Compound; Symmetry; Functional; Result
Ir₅WV₄; #123; PET-MAD-S 1.6 (machine-learned potential); volume of the unit cell (10 atoms) 139.4 Å³
NiPtMn₂; #47; vdW-DF-cx; "unit cell volume 53.23 Å³; number of atoms in the cell 4"
tolovkite (IrSbS); P213; DFT-HSE06; volume of the unit cell (Z = 4) 220.0 Å³
CaTlCl₃; #221; DFT-r2SCAN; "cell volume V (5 atoms) 151.9 Å³; volume per atom 30.39 Å³"
Sn₂PdNa₆; #166; DFT (LDA); unit-cell volume (hexagonal axes, Z = 3) 690.1 Å³
TiSb₄; #65; rMS-RPBEl; "unit-cell volume (10 atoms) 266.1 Å³; volume per atom 26.61 Å³"
PaLaO₄; #166; r2SCAN+rVV10; unit cell volume (hexagonal axes, Z = 3) 252.9 Å³
ZrSe; #129; DFT-PBEsol; cell volume (Z = 2) 78.65 Å³